First-principles data

PbCuOSe [I4/mmm] by r²SCAN -> energy width ΔE of the transparent range above the lowest plasmon resonance 0.53 eV, spectral width of the hyperbolic region 0.60 eV, CIE 1976 a,b chroma 31, L* colour parameter 58, CIELAB a* 16, CIELAB b* 27